r2SCAN+U predicts that MoP2O7 (C2) has a volume of the unit cell of 241.6 Å³ and a number of atoms in the cell of 20. r2SCAN gives K2MnS2 (Ibam) (remark: not the ground state) a volume of the unit cell (20 atoms) of 545.8 Å³ and a volume per atom of 27.29 Å³. PBEsol0 gives PbHg3Se2Te2 (Cm) a volume of the unit cell of 502.5 Å³ and a number of formula units Z of 2. r2SCAN gives TcP₃ (Pnma, #62) a volume of the unit cell of 246.6 Å³ and a number of atoms in the cell of 16. r2SCAN gives PdIn3 (Cmcm) a volume of the unit cell (Z = 4) of 347.4 Å³. r2SCANh gives SnDy₂S₅ (Pbam, #55) a volume of the unit cell (16 atoms) of 330.6 Å³. MACE-MPA-0 (machine-learned potential) gives HfAl₂BaO₆ (R32, #155) a volume of the unit cell (hexagonal axes, 30 atoms) of 337.5 Å³. PBE gives HfSi₄Ge₅ (Cm, #8) a volume of the unit cell of 471.7 Å³ and a number of atoms in the cell of 20. r2SCAN predicts that RbXeF₅ (Cmc2₁, #36) has a volume of the unit cell (Z = 4) of 597.8 Å³. PBEsol predicts that Ta₂La₃Y₃O₁₄ (C2, #5) has a volume of the unit cell (Z = 2) of 617.1 Å³. r2SCAN+rVV10 gives WCS (Pmmn, #59) a volume of the unit cell (6 atoms) of 96.96 Å³. r2SCAN predicts that AuPtSc₂ (Amm2, #38) has a volume of the unit cell of 153.9 Å³ and a number of formula units Z of 2. PBEsol predicts that Sc2AsSb (R-3m) has a volume of the unit cell (hexagonal axes, 12 atoms) of 264.9 Å³. r2SCAN+D3 predicts that W18O49 (P2/m) has a volume of the unit cell of 878.4 Å³ and a number of formula units Z of 1. r2SCAN+rVV10 gives zinc-blende MnTe a volume of the unit cell (Z = 4) of 246.8 Å³. r2SCAN gives Ca3CdZn2N2As2 (Pm) a volume of the unit cell of 188.6 Å³ and a number of formula units Z of 1.